Simulation summary

| compound | space group | system | theory | remark | half-trace of the in-plane stress tensor (compression negative) [GPa] |
|---|---|---|---|---|---|
| YNiSb | F4̄3m, No. 216 | (001) biaxial strain, ε_∥ = +1.6%, ε_⊥ = 0 | PBEsol | doubtful | 3.779 |